First-principles data

monoclinic KRu2O8 in C2/m, monoclinic by r2SCAN => worst-axis ρ0λ 99.9 ×10⁻¹⁶ Ω m², current spin polarisation P 100 %
beta1-Mg3In by r2SCAN => worst-axis ρ0λ 13.2 ×10⁻¹⁶ Ω m²
tetragonal Rh2AgSn2 in P4/mbm, tetragonal by r2SCAN => worst-axis ρ0λ 20.9 ×10⁻¹⁶ Ω m²
tetragonal Y2NbIr4Ge3 in P-4m2, tetragonal by r2SCAN => worst-axis ρ0λ 58.0 ×10⁻¹⁶ Ω m²
monoclinic Ca4Ir2Zn3 in C2/m, monoclinic by r2SCAN => worst-axis ρ0λ 33.2 ×10⁻¹⁶ Ω m²
tetragonal MnFeSi2 in P4/mmm, tetragonal by r2SCAN => worst-axis ρ0λ 10.8 ×10⁻¹⁶ Ω m², current spin polarisation P -31 %
orthorhombic Zr3ZnC in Cmmm, orthorhombic by r2SCAN => worst-axis ρ0λ 39.5 ×10⁻¹⁶ Ω m²
orthorhombic Mg5Zn in Amm2, orthorhombic by r2SCAN => worst-axis ρ0λ 13.8 ×10⁻¹⁶ Ω m²
rhombohedral Ba2Mg15Al2 in R-3m, rhombohedral by r2SCAN => worst-axis ρ0λ 35.9 ×10⁻¹⁶ Ω m²
monoclinic La2IrPd in P2_1/m, monoclinic by r2SCAN => worst-axis ρ0λ 20.2 ×10⁻¹⁶ Ω m²
monoclinic Ca8RhAu2 in C2/m, monoclinic by r2SCAN => worst-axis ρ0λ 25.2 ×10⁻¹⁶ Ω m²
tetragonal EuNi2Ge2 in I4/mmm, tetragonal by r2SCAN => worst-axis ρ0λ 15.3 ×10⁻¹⁶ Ω m²
Yb2Co2SiC in Immm by r2SCAN => worst-axis ρ0λ 69.0 ×10⁻¹⁶ Ω m²
tetragonal V2Cr3 in I4/mmm, tetragonal by r2SCAN => worst-axis ρ0λ 20.7 ×10⁻¹⁶ Ω m²
orthorhombic PtRuO4 in Cmmm, orthorhombic by r2SCAN => worst-axis ρ0λ 638 ×10⁻¹⁶ Ω m²
CrRhPd2 in P4/mmm by r2SCAN => worst-axis ρ0λ 7.15 ×10⁻¹⁶ Ω m²
orthorhombic LaSc4S6 in Cmcm, orthorhombic by r2SCAN => worst-axis ρ0λ 185 ×10⁻¹⁶ Ω m²
orthorhombic MoNi4Pt3 in Immm, orthorhombic by r2SCAN => worst-axis ρ0λ 13.7 ×10⁻¹⁶ Ω m², current spin polarisation P 15 %
orthorhombic Nb4MoRh5 in Pmmm, orthorhombic by r2SCAN => worst-axis ρ0λ 9.59 ×10⁻¹⁶ Ω m²
triclinic AcPa9O20 in P-1, triclinic by r2SCAN => worst-axis ρ0λ 817 ×10⁻¹⁶ Ω m², current spin polarisation P 100 %
orthorhombic V12NiPt3 in Pmmm, orthorhombic by r2SCAN => worst-axis ρ0λ 21.0 ×10⁻¹⁶ Ω m²
tetragonal Ba4Zn3Bi8 in P-4m2, tetragonal by r2SCAN+rVV10 => worst-axis ρ0λ 421 ×10⁻¹⁶ Ω m²
orthorhombic Fe2CoSn3 in Cmmm, orthorhombic by r2SCAN => worst-axis ρ0λ 14.9 ×10⁻¹⁶ Ω m², current spin polarisation P 49 %
tetragonal Zr5MoRu4 in P4/mmm, tetragonal by r2SCAN => worst-axis ρ0λ 28.2 ×10⁻¹⁶ Ω m²